{"compound": "monoclinic Cu3O2(AsF6)", "space_group": "C2/m", "method": "r²SCAN+U+rVV10", "mean Bader basin volume (Cu) [Å³]": 12.9, "mean Bader basin volume (As) [Å³]": 5.1, "mean Bader basin volume (O) [Å³]": 14.8, "mean Bader basin volume (F) [Å³]": 13.8}
{"compound": "cubic Cs2KRhH6", "space_group": "Fm-3m", "method": "DFT (r2SCAN)", "mean Bader basin volume (Cs) [Å³]": 35.9, "mean Bader basin volume (K) [Å³]": 21.8, "mean Bader basin volume (Rh) [Å³]": 18.2, "mean Bader basin volume (H) [Å³]": 10.2}